Computed values

According to r²SCAN, Mg2YIn3 [Cmmm] has a volume of the conventional unit cell of 282.2 Å³ and a number of formula units Z of 2.
According to MACE-MPA-0 (machine-learned potential), Te3MoO12 [Im-3m] has a volume of the conventional unit cell (Z = 2) of 446.3 Å³.
At the r²SCAN level, Na2Si3O7 [C2/c] shows a volume of the conventional unit cell of 486.2 Å³, a number of formula units Z of 4 and a volume per atom of 10.13 Å³.
According to PBEsol, AlGa2B2N5 [Imm2] has a volume of the conventional unit cell of 175.5 Å³ and a number of atoms in the cell of 20.
At the PET-OMat-S (machine-learned potential) level, SiGe [Pmma] shows a volume of the conventional unit cell of 87.79 Å³ and a number of atoms in the cell of 4.
At the r2SCAN+rVV10 level, Sc2SrSb [Cmcm] shows a volume of the conventional unit cell of 462.4 Å³ and a number of formula units Z of 4.
At the PBEsol level, InGaN2 [P-4m2] shows a volume of the conventional unit cell of 53.26 Å³ and a number of formula units Z of 1.
At the r²SCAN level, NiHf2P [P21/m] shows a volume of the conventional unit cell of 128.7 Å³, a number of formula units Z of 2 and a volume per atom of 16.09 Å³.
At the PBEsol level, SnPd3Te2Se6 [P1] shows a volume of the conventional unit cell of 258.0 Å³, a number of atoms in the cell of 12 and a volume per atom of 21.50 Å³.
At the r²SCAN level, HoRbCs2F6 [P21/c] shows a volume of the conventional unit cell of 442.6 Å³ and a number of atoms in the cell of 20.
At the PBE level, HfSi2N4 [Cc] shows a volume of the conventional unit cell (28 atoms) of 302.4 Å³.
According to HSE06, ZnSr2TeO6 [P21/c] has a volume of the conventional unit cell of 251.8 Å³ and a number of formula units Z of 2.
According to r2SCAN+rVV10, InCl [Pnma] has a volume of the conventional unit cell (Z = 4) of 225.8 Å³ and a volume per atom of 28.22 Å³.
According to SCAN, NiMg5 [P4/mmm] has a volume of the conventional unit cell (6 atoms) of 116.1 Å³ and a volume per atom of 19.35 Å³.
At the PBE level, CrPtO2 [C2/m] shows a volume of the conventional unit cell (8 atoms) of 90.29 Å³ and a volume per atom of 11.29 Å³.
According to PBEsol, SrIr2BeB [Fdd2] has a volume of the conventional unit cell (40 atoms) of 634.4 Å³.
According to PBEsol, NiY6I10 [P-1] has a volume of the conventional unit cell (17 atoms) of 601.4 Å³.
At the r²SCAN level, GaScO2 [P21/c] shows a volume of the conventional unit cell of 446.7 Å³, a number of formula units Z of 8 and a volume per atom of 13.96 Å³.
At the optB88-vdW level, 1T-HfS2 [P-3m1] shows a volume of the conventional unit cell of 67.22 Å³ and a number of formula units Z of 1.
According to PET-OMat-S (machine-learned potential), SnSi4Ge5 [I-4] has a volume of the conventional unit cell of 465.0 Å³ and a number of atoms in the cell of 20.
According to r²SCAN, Ga3CdPd8 [P1] has a volume of the conventional unit cell (12 atoms) of 182.2 Å³.
At the PET-OMat-S (machine-learned potential) level, InAgSe2 [R3m] shows a volume of the conventional unit cell (hexagonal axes) of 350.7 Å³, a number of formula units Z of 3 and a volume per atom of 29.23 Å³.
According to r²SCAN, NiTi47Ge48 [Pm] has a volume of the conventional unit cell (96 atoms) of 1528 Å³ and a volume per atom of 15.92 Å³.
According to HSE06, Pd4Sn [Cmmm] has a volume of the conventional unit cell of 174.1 Å³, a number of formula units Z of 2 and a volume per atom of 17.41 Å³.